{"compound": "Zn4SSeTe2", "space_group": "Cm", "method": "Stillinger-Weber (force field)", "unit cell volume (16 atoms) [Å³]": 398.8}
{"compound": "hexagonal YH3O3", "method": "PET-OMAD-S+D3(BJ) (machine-learned potential)", "volume of the conventional unit cell (14 atoms) [Å³]": 114.4}
{"compound": "Ba2Sb2O7", "space_group": "Imma, #74", "method": "MACE-MPA-0 (machine-learned potential)", "cell volume (44 atoms) [Å³]": 678.0}
{"compound": "Zr6MoRu5", "space_group": "Cmmm", "method": "r²SCAN", "unit-cell volume (24 atoms) [Å³]": 419.3, "volume per atom [Å³]": 17.47}
{"compound": "Ge7Si3", "space_group": "Imm2, #44", "method": "GGA-PBEsol", "cell volume [Å³]": 440.6, "number of formula units Z": 2}
{"compound": "Al7InP6As2", "space_group": "C2, #5", "method": "GGA-PBE", "cell volume [Å³]": 707.6, "number of formula units Z": 2}
{"compound": "intermetallic ZrRuZn4", "space_group": "Cmcm, #63", "method": "r²SCAN", "cell volume V (24 atoms) [Å³]": 374.2, "volume per atom [Å³]": 15.59}
{"compound": "La2NiPd3As4 (lanthanum nickel palladium arsenide)", "space_group": "P-4m2, #115", "method": "r²SCAN", "volume of the conventional unit cell [Å³]": 191.6, "number of atoms in the cell": 10}
{"compound": "intermetallic Mn3FeCo10", "space_group": "Pm, #6", "method": "GGA-PBEsol", "unit-cell volume (Z = 1) [Å³]": 144.4}
{"compound": "intermetallic TaNbGa2", "space_group": "Pm, #6", "method": "rMS-RPBEl", "conventional cell volume [Å³]": 65.11, "number of atoms in the cell": 4, "volume per atom [Å³]": 16.28}
{"compound": "CaOsCoC2 (calcium osmium cobalt carbide)", "space_group": "I-4m2, #119", "method": "PET-OMat-S (machine-learned potential)", "volume of the unit cell (Z = 2) [Å³]": 133.3, "volume per atom [Å³]": 13.33}
{"compound": "CsRbS (cesium rubidium sulfide)", "space_group": "P42/mmc, #131", "method": "LDA", "conventional cell volume [Å³]": 229.8, "number of formula units Z": 2, "volume per atom [Å³]": 38.30}
{"compound": "Rb2SiGeH6", "space_group": "Pm, #6", "method": "r²SCAN", "unit-cell volume [Å³]": 186.3, "number of atoms in the cell": 10, "volume per atom [Å³]": 18.63}
{"compound": "LaMnO3", "space_group": "Imma", "method": "GGA-PBEsol", "volume of the unit cell [Å³]": 231.3, "number of atoms in the cell": 20}
{"compound": "Sc2Y2GaN5", "space_group": "R-3m", "method": "r²SCAN+rVV10", "unit cell volume (hexagonal axes) [Å³]": 365.4, "number of atoms in the cell": 30, "volume per atom [Å³]": 12.18}
{"compound": "NaSnP (sodium tin phosphide)", "space_group": "P63mc, #186", "method": "r²SCAN+rVV10", "unit cell volume (6 atoms) [Å³]": 150.8, "volume per atom [Å³]": 25.14}
{"compound": "MgCd2Zn2S5 (magnesium cadmium zinc sulfide)", "space_group": "C2/m, #12", "method": "GGA-PBE", "unit cell volume [Å³]": 373.2, "number of formula units Z": 2, "volume per atom [Å³]": 18.66}
{"compound": "lutetium hafnate", "space_group": "C2/m, #12", "method": "r²SCAN0", "unit-cell volume (22 atoms) [Å³]": 341.4}
{"compound": "rock-salt indium phosphide", "method": "GGA-PBEsol", "unit cell volume (Z = 4) [Å³]": 162.4}
{"compound": "Au4PbGe", "space_group": "I-4m2", "method": "SevenNet-l3i5 (machine-learned potential)", "remark": "doubtful", "cell volume V [Å³]": 254.9, "number of formula units Z": 2, "volume per atom [Å³]": 21.24}
{"compound": "CsScTe4", "space_group": "P4/nbm", "method": "r²SCAN+rVV10", "unit cell volume [Å³]": 417.7, "number of formula units Z": 2, "volume per atom [Å³]": 34.81}
{"compound": "V2Pt3S6Se4", "space_group": "P3m1, #156", "method": "rev-vdW-DF2", "conventional cell volume (15 atoms) [Å³]": 288.9, "volume per atom [Å³]": 19.26}
{"compound": "CsAgF6 (cesium silver fluoride)", "space_group": "R-3, #148", "method": "r²SCAN", "unit-cell volume (hexagonal axes, 24 atoms) [Å³]": 420.5, "volume per atom [Å³]": 17.52}
{"compound": "thallium(III) phosphate", "space_group": "I-4, #82", "method": "r²SCAN", "volume of the unit cell (Z = 2) [Å³]": 196.1, "volume per atom [Å³]": 16.34}